Crystal; Space group; Functional; Result; experiment
orthorhombic FeOCl; Pmn21; r2SCAN+U; "crystallographic density Dx 3.07 g/cm3; energy above the convex hull of competing phases 68 meV atom⁻¹"; FeOCl (Pmmn): density 3.606 g/cm³ (single crystal, X-ray density)
hexagonal Ac6CoPd2; P-62m; DFT-PBEsol; "crystallographic density Dx 10.09 g/cm3; Fermi-level density of states 0.96 per eV per atom"; -